{"formula": "Ti5LaBa4O15", "sg": "C2/m", "xc": "r2SCAN+U", "n(Ti 3d) per atom summed over filled states": 1.9, "normalized first moment of the occupied Ti 3d projected density of states about E_F [eV]": -5.54, "n(O 2p) per atom summed over filled states": 5.0, "normalized first moment of the occupied O 2p projected density of states about E_F [eV]": -4.82}
{"formula": "La2Zn3Sn6", "sg": "Cmcm", "xc": "r²SCAN", "n(Sn 5s) per atom summed over filled states": 1.5, "normalized first moment of the occupied Sn 5s projected density of states about E_F [eV]": -7.57, "n(Sn 5p) per atom summed over filled states": 2.9, "normalized first moment of the occupied Sn 5p projected density of states about E_F [eV]": -2.90}
{"formula": "Na6Co(SO4)4·4H2O", "sg": "P-1", "xc": "r2SCAN+U", "n(O 2p) per atom summed over filled states": 5.0, "normalized first moment of the occupied O 2p projected density of states about the VBM [eV]": -3.17}
{"formula": "CaAs2", "sg": "Cmcm", "xc": "r²SCAN", "n(As 4s) per atom summed over filled states": 1.8, "normalized first moment of the occupied As 4s projected density of states about E_F [eV]": -10.84, "n(As 4p) per atom summed over filled states": 3.8, "normalized first moment of the occupied As 4p projected density of states about E_F [eV]": -3.06}
{"formula": "Co6ScGe6", "sg": "Imm2", "xc": "r²SCAN", "n(Ge 4p) per atom summed over filled states": 2.9, "normalized first moment of the occupied Ge 4p projected density of states about E_F [eV]": -4.30}
{"formula": "PbFCl-type BaClF", "xc": "r²SCAN", "n(Ba 5p) per atom summed over filled states": 6.0, "normalized first moment of the occupied Ba 5p projected density of states about the VBM [eV]": -9.68, "n(Cl 3p) per atom summed over filled states": 5.8, "normalized first moment of the occupied Cl 3p projected density of states about the VBM [eV]": -0.63, "n(F 2p) per atom summed over filled states": 5.8, "normalized first moment of the occupied F 2p projected density of states about the VBM [eV]": -2.11}
{"formula": "InNi5Sr", "sg": "R-3m", "xc": "r²SCAN", "n(Ni 3d) per atom summed over filled states": 8.9, "normalized first moment of the occupied Ni 3d projected density of states about E_F [eV]": -1.75, "n(In 5s) per atom summed over filled states": 1.4, "normalized first moment of the occupied In 5s projected density of states about E_F [eV]": -6.09, "n(In 5p) per atom summed over filled states": 2.5, "normalized first moment of the occupied In 5p projected density of states about E_F [eV]": -3.04}
{"formula": "LaPt4Bi12", "sg": "Im-3", "xc": "r2SCAN+rVV10", "n(Bi 6s) per atom summed over filled states": 1.9, "normalized first moment of the occupied Bi 6s projected density of states about E_F [eV]": -11.09, "n(Bi 6p) per atom summed over filled states": 3.1, "normalized first moment of the occupied Bi 6p projected density of states about E_F [eV]": -3.13}
{"formula": "RbPa(BO3)2", "sg": "C2/c", "xc": "r²SCAN", "n(Rb 4p) per atom summed over filled states": 6.0, "normalized first moment of the occupied Rb 4p projected density of states about the VBM [eV]": -8.46, "n(Pa 6d) per atom summed over filled states": 1.6, "normalized first moment of the occupied Pa 6d projected density of states about the VBM [eV]": -3.45, "n(Pa 5f) per atom summed over filled states": 1.4, "normalized first moment of the occupied Pa 5f projected density of states about the VBM [eV]": -1.92}
{"formula": "PuCdK2S4", "sg": "P2/m", "xc": "r2SCAN+rVV10", "n(K 3p) per atom summed over filled states": 6.0, "normalized first moment of the occupied K 3p projected density of states about the VBM [eV]": -13.27, "n(Cd 4d) per atom summed over filled states": 10, "normalized first moment of the occupied Cd 4d projected density of states about the VBM [eV]": -7.65, "n(Pu 6d) per atom summed over filled states": 2.4, "n(Pu 5f) per atom summed over filled states": 5.0}
{"formula": "BiIn2Sr", "sg": "P4/mmm", "xc": "r2SCAN+rVV10", "n(In 5s) per atom summed over filled states": 1.5, "normalized first moment of the occupied In 5s projected density of states about E_F [eV]": -4.90, "n(In 5p) per atom summed over filled states": 1.9, "normalized first moment of the occupied In 5p projected density of states about E_F [eV]": -2.72, "n(Bi 6s) per atom summed over filled states": 1.8, "normalized first moment of the occupied Bi 6s projected density of states about E_F [eV]": -10.85}
{"formula": "Ba7H12Cl2", "sg": "P-6", "xc": "r²SCAN", "n(Ba 5p) per atom summed over filled states": 6.0, "normalized first moment of the occupied Ba 5p projected density of states about the VBM [eV]": -11.41, "n(H 1s) per atom summed over filled states": 1.7, "normalized first moment of the occupied H 1s projected density of states about the VBM [eV]": -0.74, "n(Cl 3p) per atom summed over filled states": 5.8, "normalized first moment of the occupied Cl 3p projected density of states about the VBM [eV]": -3.03}
{"formula": "RbHgInCl4", "sg": "P21/m", "xc": "r2SCAN+rVV10", "n(Rb 4p) per atom summed over filled states": 6.0, "normalized first moment of the occupied Rb 4p projected density of states about the VBM [eV]": -9.96, "n(Hg 5d) per atom summed over filled states": 10, "normalized first moment of the occupied Hg 5d projected density of states about the VBM [eV]": -4.29, "n(In 5s) per atom summed over filled states": 0.8, "normalized first moment of the occupied In 5s projected density of states about the VBM [eV]": -7.30}
{"formula": "SrMgMnP2O8", "sg": "P-1", "xc": "r2SCAN+U", "n(Mn 3d) per atom summed over filled states": 5.2, "normalized first moment of the occupied Mn 3d projected density of states about the VBM [eV]": -2.18, "n(P 3p) per atom summed over filled states": 1.0, "normalized first moment of the occupied P 3p projected density of states about the VBM [eV]": -6.19, "n(O 2p) per atom summed over filled states": 5.1, "normalized first moment of the occupied O 2p projected density of states about the VBM [eV]": -3.94}
{"formula": "Ag2In8Sn", "sg": "P-1", "xc": "r²SCAN", "n(Ag 4d) per atom summed over filled states": 9.7, "normalized first moment of the occupied Ag 4d projected density of states about E_F [eV]": -5.44, "n(In 5s) per atom summed over filled states": 1.3, "normalized first moment of the occupied In 5s projected density of states about E_F [eV]": -4.92, "n(In 5p) per atom summed over filled states": 1.8, "normalized first moment of the occupied In 5p projected density of states about E_F [eV]": -3.38}
{"formula": "YScO2Se", "sg": "P21/m", "xc": "r²SCAN", "n(Se 4p) per atom summed over filled states": 4.9, "normalized first moment of the occupied Se 4p projected density of states about the VBM [eV]": -1.54}